formula & symmetry & theory & result \\
\hline
Y3SbO3 & C2/m & r2SCAN & mean atoms-in-molecules (AIM) basin volume for Y 14.1 Å3; mean atoms-in-molecules (AIM) basin volume for Sb 40.5 Å3; mean atoms-in-molecules (AIM) basin volume for O 15.6 Å3 \\
NaYSi2O6 & C2/c & r2SCAN & mean atoms-in-molecules (AIM) basin volume for Na 9.0 Å3; mean atoms-in-molecules (AIM) basin volume for Y 12.4 Å3; mean atoms-in-molecules (AIM) basin volume for Si 2.8 Å3; mean atoms-in-molecules (AIM) basin volume for O 16.0 Å3 \\
CaInCr2O8 & I-4m2 & r²SCAN+U & mean atoms-in-molecules (AIM) basin volume for Ca 10.9 Å3; mean atoms-in-molecules (AIM) basin volume for In 11.9 Å3; mean atoms-in-molecules (AIM) basin volume for Cr 7.2 Å3; mean atoms-in-molecules (AIM) basin volume for O 14.7 Å3 \\
RhSn & P6/mmm & r2SCAN & mean atoms-in-molecules (AIM) basin volume for Rh 18.0 Å3; mean atoms-in-molecules (AIM) basin volume for Sn 20.8 Å3 \\